Simulation summary

Compound & Space group & Theory & Result \\
\hline
HfZn2 & P-62m & r²SCAN & total DOS at the Fermi energy calculated with SOC 0.17 per eV per atom; cohesive energy with SOC 3.28 eV per atom \\
triclinic Pt6AuB3 & P1 & r²SCAN & total DOS at the Fermi energy calculated with SOC 0.36 per eV per atom \\
rhombohedral Na2Pd3Pb2 & R-3m & r²SCAN & total DOS at the Fermi energy calculated with SOC 0.36 per eV per atom \\
SrSnAs & P4/nmm & r2SCAN+rVV10 & total DOS at the Fermi energy calculated with SOC 0.29 per eV per atom \\
rhombohedral Mg4PdAu2 & R-3m & r²SCAN & total DOS at the Fermi energy calculated with SOC 0.33 per eV per atom \\
trigonal Ba3Bi2FeO9 & P-3m1 & r2SCAN+U & total DOS at the Fermi energy calculated with SOC 0.08 per eV per atom \\
HfZrPd & I4mm & r²SCAN & total DOS at the Fermi energy calculated with SOC 0.62 per eV per atom \\
orthorhombic La3Zn4Sn4 & Immm & r²SCAN & total DOS at the Fermi energy calculated with SOC 0.33 per eV per atom \\